Calculations on tetragonal ScHf2Ni2 (space group P4/mbm) with DFT (r2SCAN) yield an average QTAIM charge of Sc of 1.23 e, an average QTAIM charge of Hf of 1.14 e and an average QTAIM charge of Ni of -1.76 e.
Calculations on rhombohedral Hf3Cu2AgS8 (space group R-3m) with DFT (PBEsol) yield a mean atomic volume of 19.4 Å^3/atom.
Calculations on Mo vacancy in BaMo4O8(PO4)2 (space group I-42m) with hybrid DFT (HSE06) yield a (0/-2) defect level above the top of the valence band of 1.47 eV, a (0/-2) defect level below the bottom of the conduction band of 1.74 eV, a (-2/-3) defect level above the top of the valence band of 2.45 eV and a (-2/-3) defect level below the bottom of the conduction band of 0.76 eV.
With r2SCAN+rVV10, we obtain for amorphous Hf-Al-O-N (cation ratio Hf:Al = 90:10, N/(N+O) = 0.33) (remark: a learned potential made the glass) a mass density ρ_m of 9.445 g/cm³, a Young's modulus of elasticity of 172 GPa, a mean cation coordination number of 5.89, an average distance between bonded atoms of 2.108 Å and an E_form of -2.99 eV/atom.
Calculations on trigonal Cu5Te4 (space group P3m1) with r2SCAN, from the Fermi surface yield an average plasma frequency of 2.91 eV.
Calculations on the LiBr(110)/Ca2SnO4(101) heterojunction with r2SCAN+rVV10 with HSE06 band edges yield a VBM of LiBr relative to Ca2SnO4 of 0.129 eV and a CBM of LiBr relative to Ca2SnO4 of 1.79 eV.
Calculations on tetragonal platinous sulfide (space group P4_2/mmc) (under uniaxial strain of +2% in the [100] direction) with DFT (PBEsol) yield a theoretical band gap E_g of 0.47 eV. Experimentally, unstrained PtS (P42/mmc) has an optical gap of 0.8 eV (300 K, direct).
Calculations on P on Ga's site in CuAu-ordered Ga2AsP (space group P-4m2) (in the growth that favours it most) with r2SCAN with HSE06 band edges yield a formation energy in the +2 charge state with the Fermi level at the valence band maximum of 0.50 eV, a formation energy in the +1 charge state with the Fermi level at the valence band maximum of 1.20 eV, a formation energy in the 0 charge state with the Fermi level at the valence band maximum of 2.16 eV, a formation energy in the -1 charge state with the Fermi level at the valence band maximum of 3.81 eV and a formation energy in the -2 charge state with the Fermi level at the valence band maximum of 5.74 eV.